Calculated properties

NaYRuH6 in F-43m by r²SCAN -> unit cell volume (Z = 4) 342.1 Å³, volume per atom 9.502 Å³
monoclinic B8 Cr1 Nb1 in C2/m, #12 by r²SCAN -> unit cell volume 165.7 Å³, number of atoms in the cell 20
hexagonal Cu3 Ni1 in P-6m2, #187 by PET-OMat-S (machine-learned potential) -> unit cell volume (Z = 1) 45.93 Å³
CdXe2Br2 in P-3m1 by r²SCAN+rVV10 -> unit cell volume (Z = 1) 191.4 Å³, volume per atom 38.27 Å³
tetragonal Cr1 O8 Pa1 Si2 in I-4m2, #119 by r²SCAN+U -> unit cell volume (Z = 2) 271.4 Å³, volume per atom 11.31 Å³
YPtSb in F-43m by PBE -> unit cell volume 290.0 Å³, number of formula units Z 4, volume per atom 24.16 Å³
wurtzite zinc sulfide by Stillinger-Weber (force field) -> unit cell volume (4 atoms) 78.99 Å³
orthorhombic Al1 As6 B5 in Amm2, #38 by PBE+D3 -> unit cell volume (Z = 2) 471.6 Å³
Mg2Pt3O8 in R-3m by r²SCAN -> unit cell volume (hexagonal axes) 457.9 Å³, number of atoms in the cell 39, volume per atom 11.74 Å³
NaMoS3 in Pm-3m by MACE-MPA-0 (machine-learned potential) -> unit cell volume 105.6 Å³, number of atoms in the cell 5
La3AsS3 in Pnma by r²SCAN+rVV10 -> unit cell volume 751.5 Å³, number of formula units Z 4, volume per atom 26.84 Å³
Mo6CrRe2C9 in P-62m by r²SCAN -> unit cell volume 180.4 Å³, number of formula units Z 1